MgTi23O40 [Cm]
functional: HSE06
sizes of the largest moments within atomic spheres (Ti): 0.68 μB

C12H10CuN6O3 [P-1]
functional: HSE06
sizes of the largest moments within atomic spheres (Cu): 0.70 μB

SrCo3Pd4O12 [Im-3]
functional: HSE06
sizes of the largest moments within atomic spheres (Co): 2.24 μB

CaMnF5 [C2/c]
functional: HSE06
sizes of the largest moments within atomic spheres (Mn): 3.26 μB

K2ZnCoF6 [Fm-3m]
functional: HSE06
sizes of the largest moments within atomic spheres (Co): 2.65 μB

C7H6CuMo2N4O7 [P-1]
functional: HSE06
sizes of the largest moments within atomic spheres (Cu): 0.73 μB

Co3OF5 [Pmn2_1]
functional: HSE06
sizes of the largest moments within atomic spheres (Co): 2.89 μB
sizes of the largest moments within atomic spheres (O): 0.34 μB

CaMnO2 [P21/m]
functional: HSE06
sizes of the largest moments within atomic spheres (Mn): 4.28 μB

Li2Cu2Br5 [P-1]
functional: HSE06
sizes of the largest moments within atomic spheres (Cu): 0.31 μB
sizes of the largest moments within atomic spheres (Br): 0.11 μB

AgPdO2 [I4122]
functional: HSE06
sizes of the largest moments within atomic spheres (Ag): 0.45 μB
sizes of the largest moments within atomic spheres (O): 0.24 μB

NiCoO3 [P-1]
functional: HSE06
sizes of the largest moments within atomic spheres (Ni): 1.65 μB
sizes of the largest moments within atomic spheres (Co): 0.92 μB

Cs2MnI4 [P2_1/m]
functional: HSE06
sizes of the largest moments within atomic spheres (Mn): 4.49 μB

Ag3Ni2RhO6 [C2/m]
functional: HSE06
sizes of the largest moments within atomic spheres (Ni): 1.57 μB
sizes of the largest moments within atomic spheres (Rh): 0.61 μB
sizes of the largest moments within atomic spheres (Ag): 0.12 μB

CsRb2CeI8 [P2/m]
functional: HSE06
sizes of the largest moments within atomic spheres (Ce): 0.77 μB

Cs2LiCu2Br6 [C2/m]
functional: HSE06
sizes of the largest moments within atomic spheres (Cu): 0.28 μB

Cs2Cu3CrF12 [R-3m]
functional: HSE06
sizes of the largest moments within atomic spheres (Cr): 2.37 μB
sizes of the largest moments within atomic spheres (Cu): 1.07 μB
sizes of the largest moments within atomic spheres (F): 0.13 μB